Measurements on Mg3B2O6 (kotoite, Pnnm) find a density of 3.06 g/cm³ (calculated from X-ray cell). rhombohedral Mg3B2O6 (space group No. 167) was studied in r2SCAN meta-GGA, where its crystal density equals 3.12 g/cm^3.

amorphous (Bi2O3)0.282(GeO2)0.064(TeO2)0.654 was studied in r2SCAN+rVV10 (remark: a learned potential made the glass), where its volumetric mass density equals 6.85 g/cm^3.